DFT results

crystal	symmetry	case	method	remark	result
SrAg2SiSe3S	P1	-	r2SCAN	signs depend on the cell's orientation	second-harmonic coefficient (d11) 6.88 pm/V; second-harmonic coefficient (d22) 6.30 pm/V; second-harmonic coefficient (d33) -3.39 pm/V; second-harmonic coefficient (d23) -1.82 pm/V; second-harmonic coefficient (d13) -1.38 pm/V; second-harmonic coefficient (d16) 1.10 pm/V
K6CoSe4	P63mc	-	HSE06	-	electronic permittivity 3.59; refractive index 1.89; birefringence 0.022; reflectance below the gap 0.095; electronic polarisability 38.2 Å³ per formula unit
ZrSnCl6	P-31c	-	r²SCAN+rVV10	-	formation energy -1.80 eV/atom
rock-salt SnSb	Fm-3m	121Sb Mössbauer spectrum	r²SCAN+rVV10	-	isomer shift against InSb (Sb) -1.33 mm/s; quadrupole coupling (Sb) 0.00 mm/s
NbRuGe	Pnma	-	r2SCAN	-	states at the Fermi level per eV per atom of its element (Nb 4d) 1.03; states at the Fermi level per eV per atom of its element (Ru 4d) 0.94; states at the Fermi level per eV per atom of its element (Ge 4s) 0.014; states at the Fermi level per eV per atom of its element (Ge 4p) 0.12
InSbTe3	P21/m	-	r²SCAN+rVV10	-	nearest neighbours (Sb–Te) 2.91 Å; nearest neighbours (In–Te) 2.93 Å
Sr3SF3	R-3	-	r²SCAN shifted to the HSE06 gap	-	computed onset above band gap 0.27 eV; onset of direct absorption at 10 per μm 1.81 eV; efficiency of an ideal solar cell 0.5 μm thick by direct absorption 21.9 %
Ba3Ca13	P-6m2	-	r2SCAN	-	cohesive energy 2.06 eV/atom; density 2.04 g/cm³
RbSrBeBr5	C2/c	-	r²SCAN+rVV10	-	formation energy -1.80 eV/atom
YHfCo4	F-43m	-	r2SCAN	-	colour CIELAB (L*) 82; colour CIELAB (a*) 0.00; colour CIELAB (b*) 1; colour CIELAB (C*) 1
I23 Bi12GeO20(110) on Ia-3 In2O3(110)	-	-	r²SCAN+rVV10	-	work of separation 1.32 J/m²; shortest distance across 2.10 Å; interface dipole 0.09 eV
Ti6IrBi	Pm-3	biaxially strained by +1.5% in the (001) plane, cell otherwise fixed	PET-OMat-S (machine-learned potential)	without LO-TO splitting	highest zone-center phonon 307 cm-1
Ge2SeS	P21/m	at 300 K	r²SCAN+rVV10	-	lattice thermal conductivity (a) 3.1 W/(m K); lattice thermal conductivity (b) 8.3 W/(m K); lattice thermal conductivity (c) 1.2 W/(m K)
M-type LuTaO4	-	W-on-Ta substitution (WTa)	r²SCAN with HSE06 band edges	-	unpaired electrons (charge +1) 0.00; unpaired electrons (charge 0) 1; unpaired electrons (charge -1) 2
CoPt7	Fm-3m	-	r2SCAN	-	magnetic moment 0.59 μB/atom
N2O	Pnma	+2.25% shear strain between [001] and [100]	HSE06+D3	-	mean distance to the nearest neighbour 1.146 Å; shortest distance from N to its first shell of neighbours 1.125 Å; longest distance from N to its first shell of neighbours 1.188 Å